Computed values

Within DFT (r2SCAN), Y₂PdGa in P4/mmm, tetragonal is found to have a N(E_F) of 0.54 per eV per atom.
Within DFT (r2SCAN), Heusler ErPd₂In is found to have a N(E_F) of 0.46 per eV per atom.